Calculated properties

Formula & Symmetry & Theory & Average linear thermal expansion coefficient at room temperature [ppm/°C] & Grüneisen parameter at room temperature & Isobaric heat capacity at room temperature [J/(mol K)] & S(298.15 K) [J/(mol K)] \\
\hline
IrRu3Sc4 & Im-3m & r2SCAN meta-GGA & 8.406 & 1.678 & 191.84 & 248.88 \\
TiPtSi & F-43m & PET-OMAD-S (machine-learned potential) & 6.388 & 1.511 & 67.17 & 80.04 \\